Calculated properties

Task: estimate the PBEsol result for Mg4SSe2Te [C2].
Answer: energy relative to the P-4m2 ordering -1.265 meV/atom